First-principles data

We ran r2SCAN+rVV10 on monoclinic RhGeS3 (C2/m) and found that its d_interlayer (bulk) is 9.65 angstrom and its shortest interatomic distance between layers is 3.40 angstrom.